Computed values

r2SCAN+U+rVV10 predicts that CrCuH12N4O4 (space group C2/c) has a convex hull distance ΔE_hull of 97 meV per atom and a calculated density of 2.26 g/cc.